DFT results

formula	space group	functional	result
BaMgPd2Zn	I-4m2	r²SCAN	volume of the unit cell 220.1 Å³; number of formula units Z 2; volume per atom 22.01 Å³
PtFeMnTi	F-43m, no. 216	PBEsol	volume of the unit cell 214.5 Å³; number of formula units Z 4
L21 InTiAu2	-	r²SCAN	volume of the unit cell 288.3 Å³; number of formula units Z 4
Ca2BaO3	P-3m1, no. 164	rigid-ion Morse (force field)	volume of the unit cell (6 atoms) 93.62 Å³
cubic zirconium dioxide	-	revPBE	volume of the unit cell (Z = 4) 134.7 Å³; volume per atom 11.22 Å³
ZrHfN2	Amm2, no. 38	MACE-MPA-0 (machine-learned potential)	volume of the unit cell 95.65 Å³; number of formula units Z 2
BiRu4Zr3	P4/mmm, no. 123	r2SCAN+rVV10	volume of the unit cell (Z = 1) 139.0 Å³
GaAuSe2	P4_2/m, no. 84	r²SCAN	volume of the unit cell 246.5 Å³; number of atoms in the cell 8; volume per atom 30.81 Å³
CuPt-ordered InGaAs2	R3m	LDA	volume of the unit cell (hexagonal axes, 12 atoms) 296.9 Å³
InSbO4	I41md	r²SCAN	volume of the unit cell (24 atoms) 294.5 Å³; volume per atom 12.27 Å³
ZrAgRb2OF5	I4mm, no. 107	LDA	volume of the unit cell (Z = 2) 335.5 Å³
Pt2AgZn	P4/mmm	r²SCAN	volume of the unit cell (Z = 1) 60.68 Å³; volume per atom 15.17 Å³
InYN2	R-3m, no. 166	PBE	volume of the unit cell (hexagonal axes) 166.3 Å³; number of atoms in the cell 12
Ra2NpO2(PO4)2	C2/m	r²SCAN	volume of the unit cell 495.3 Å³; number of atoms in the cell 30
SnHfO4	Cmmm, no. 65	SevenNet-0 (machine-learned potential)	volume of the unit cell (Z = 2) 151.8 Å³
In4NPAs2	P3m1, no. 156	r²SCAN	volume of the unit cell 194.9 Å³; number of formula units Z 1
WMo	Fd-3m	r²SCAN	volume of the unit cell 252.5 Å³; number of formula units Z 8
AlLaCaSi	Amm2, no. 38	PET-OMat-S (machine-learned potential)	volume of the unit cell 213.9 Å³; number of formula units Z 2; volume per atom 26.74 Å³
MgPdLa2Sb2O2	P-4m2, no. 115	r²SCAN	volume of the unit cell 174.6 Å³; number of formula units Z 1; volume per atom 21.83 Å³
FePTe	P2_1/c, no. 14	r²SCAN	volume of the unit cell (12 atoms) 199.0 Å³
ordered Ge0.75Si0.25O2	P2, no. 3	PET-OMAD-S (machine-learned potential)	volume of the unit cell (12 atoms) 106.0 Å³
Cd5S4Te	R3m, no. 160	Stillinger-Weber (force field)	volume of the unit cell (hexagonal axes) 793.8 Å³; number of formula units Z 3; volume per atom 26.46 Å³
PdNb	C2/m, no. 12	PBEsol	volume of the unit cell 128.1 Å³; number of atoms in the cell 8
TlCsF2	C2/c, no. 15	r2SCAN+rVV10	volume of the unit cell 379.2 Å³; number of formula units Z 4